Computed values

layered perovskite Sr2MoO4 (space group I4/mmm) was studied in r2SCAN+rVV10, where its volume of the unit cell (Z = 2) equals 196.6 Å³ and its volume per atom equals 14.04 Å³.